With r²SCAN, we obtain for MnPtGa (#216) a share of sunlight that a flat surface absorbs of 39 %, a transmittance of daylight through a film 10 nm thick of 29 %, a plasmonic quality −ε1/ε2 at 633 nm of 0.13 and a reflectance at 633 nm of 53 %.